HSE06 hybrid DFT run on MgHg2ZnTe4 (P-4m2) finished: V/N = 33 Å3/atom
DD-RSH-CAM run on Be2GeSiP4 (I-4), Li at the Be position, 2c (0, 0.5, 0.25) finished: acceptor level (0/-1) above Ev = 0.06 eV, acceptor level (0/-1) below Ec = 1.61 eV
DFT (PBEsol) run on MnSi2 (manganese disilicide) (P6222) finished: lowest q = 0 optical phonon frequency ν_opt (minus sign if imaginary) = 105.1 cm^-1
r2SCAN meta-GGA run on Sr2CaMg6 (P6/mmm) finished: bare plasma frequency ωpl = 3.89 eV, root-mean-square Fermi velocity = 4.71 ×10⁵ m/s, ρ·λ = 18.8 ×10⁻¹⁶ Ω m², lowest plasma frequency ωp = 3.61 eV, maximum plasma frequency = 4.40 eV, ρλ along the most favorable axis = 15.4 ×10⁻¹⁶ Ω m²
r2SCAN with HSE06 band edges run on Bi4Ge3O12 (bismuth germanate) (I-43d), Pb at the Bi position, in the growth regime where the defect forms most readily finished: defect formation energy at the valence band maximum (q = +1) = 0.25 eV, defect formation energy at the valence band maximum (q = 0) = 1.14 eV, defect formation energy at the valence band maximum (q = -1) = 2.51 eV
r2SCAN meta-GGA run on KTaO3 (Cmmm) (remark: doubtful) finished: directional harmonic mean hole mass ⟨1/mh*⟩⁻¹ = 2.136 m₀
r2SCAN+rVV10 run on hexagonal Ti2AlC (0001) with a CsCl-type NdZn (111) overlayer finished: work of separation per unit area = 3.01 J/m^2, minimum atom–atom distance between film and substrate = 2.73 Å, Φ(NdZn) − Φ(Ti2AlC) = -1.21 eV
PET-OMAD-S (machine-learned potential) run on W2Mo2P5As3 (Cm) finished: modulus of rigidity (Hill average) = 103.8 GPa, polycrystalline Young's modulus (Hill) = 259.2 GPa, isotropic Poisson ratio (VRH) = 0.249, vL (polycrystal) = 6.047 km s⁻¹, speed of sound (shear waves, polycrystal) = 3.497 km s⁻¹, Debye temperature derived from elastic moduli = 465.4 K
r2SCAN+rVV10 run on P6/mmm TaB2(10-12) on Cmce Ba2PdF6(100) finished: minimum atom–atom distance between film and substrate = 1.96 Å, interfacial dipole energy = -0.14 eV
r2SCAN meta-GGA run on ZrNiBN (P4/nmm) finished: V/N = 10 Å3/atom
r2SCAN meta-GGA run on (110) B2 PtAl surface (Pm-3m), slab thickness = 4.3 Å finished: average nearest-neighbor distance = 2.596 Å, geometric slab thickness excluding atomic radii = 2.103 Å, smallest interatomic separation = 2.596 Å
HSE06 hybrid DFT run on Ba3Fe2O8 (R-3m) finished: magnetization M = 0.5 μB/atom